Within r²SCAN with HSE06 band edges, La on the Ca site (La_Ca) in LaCOB (Ca4LaO(BO3)3) [No. 8] (4b site (0.13, 0.32, 0.34), under growth conditions most favorable to the defect) (remark: further charges may be stable) is found to have a formation energy with Fermi level at valence band top (charge +1) of -3.69 eV.